Compound, Symmetry, experiment, Theory, Remark, ΔEf [eV per atom]
GaMgPd4Zn2, Cmmm, -, DFT (r2SCAN), -, -0.65
AuMg7, Fm-3m, -, DFT (r2SCAN), -, -0.11
LaAgO2, P63/mmc, -, DFT (r2SCAN), -, -2.37
In15O24Sn, C2, -, DFT (r2SCAN), -, -1.83
AlY3Zn3, C2/m, -, DFT (r2SCAN), -, -0.41
Al2Pt5Y, I4/mmm, -, DFT (r2SCAN), -, -1.14
fluorite-type lutetium dihydride, -, formation enthalpy = -0.716 eV/atom (from dissociation pressures), rev-vdW-DF2, -, -0.70
In3MnTi4, P4/mmm, -, DFT (r2SCAN), -, -0.21
Cu2Mo2O5, Pmma, -, DFT (r2SCAN), -, -1.55
Pd3AgZn12, P4/mmm, -, DFT (r2SCAN), -, -0.27
HgSO4·H2O, Pna2_1, -, r2SCAN+rVV10, -, -1.16
AsSc3Te2, R-3m, -, r2SCAN+rVV10, -, -1.49
ordered Bi2Se2Te0.5S0.5, C2/m, -, r2SCAN+rVV10, -, -0.38
Lu2HgS4, Fd-3m, -, DFT (r2SCAN), -, -1.74
NiPtAu2Sn6, P21/c, -, DFT (r2SCAN), -, -0.17
As3Sn4, R-3m, -, hybrid DFT (HSE06), -, -0.03
AgFe2SbTe4, Ama2, -, DFT (r2SCAN), not the ground state, 0.05
cubic calcium metasilicate perovskite, Pm-3m, "CaSiO3 (wollastonite, P-1): formation enthalpy = -1630 kJ/mol, or -3.3788 eV/atom (298 K)", DFT (r2SCAN), -, -3.08
Mg3MoN4, P-62m, -, DFT (r2SCAN), -, -0.72
C12H15O2S4Sb, P-1, -, r2SCAN+rVV10, -, -0.13
As3Bi2K3O12, C2/c, -, DFT (r2SCAN), -, -1.67
Ba2TaAs3, Cmcm, -, r2SCAN+rVV10, -, -1.11
LaAg2Al2, I4/mmm, -, DFT (PBEsol), -, -0.37
BiSe2Sr4, Cmcm, -, r2SCAN+rVV10, -, -1.72